First-principles data

Task: estimate the PET-MAD-S 1.6+D3(BJ) (machine-learned potential) result for InGa4Sb2P3 (Cm).
Answer: cell volume V 481.0 Å³ and number of formula units Z 2

Task: estimate the rev-vdW-DF2 result for trigonal W2SSeTe2 (P3m1, trigonal).
Answer: conventional cell volume 133.3 Å³ and number of formula units Z 1

Task: estimate the r2SCAN result for tetragonal Cd4ZnO5 (I4, tetragonal).
Answer: unit cell volume 251.0 Å³ and number of atoms in the cell 20

Q: What does PBEsol give for monoclinic CuZr2 (C2/m, monoclinic)?
A: The volume of the conventional unit cell (12 atoms) is 225.6 Å³.

Task: estimate the PBEsol result for orthorhombic HfWTi2O8 (Pmmm, orthorhombic).
Answer: cell volume V 133.3 Å³ and number of atoms in the cell 12

Task: estimate the PET-OMat-S (machine-learned potential) result for orthorhombic TaMo (Cmme, orthorhombic).
Answer: volume of the conventional unit cell 135.6 Å³ and number of atoms in the cell 8

Q: What does HSE06 give for triclinic Mg4Si3GeP2As6 (P1, triclinic)?
A: The conventional cell volume is 367.2 Å³ and the number of formula units Z is 1.

Task: estimate the MACE-MPA-0 (machine-learned potential) result for hexagonal YLu3Hf8Zr4 (P-6m2, hexagonal).
Answer: unit cell volume 387.7 Å³, number of atoms in the cell 16 and volume per atom 24.23 Å³